Q: What does DFT (PBE) give for rhombohedral Cr3MnTe6 (R-3, no. 148)?
A: The largest atomic moment is 3.75 μB, the magnetisation is 0.59 T, the size of the spin polarisation at Fermi level is 91 % and the lead of parallel spins over the best other order is 35.4 meV per magnetic atom.

Q: What does r²SCAN+U give for orthorhombic F14K4O8V13 (Cmmm, no. 65)?
A: The largest atomic moment is 2.26 μB.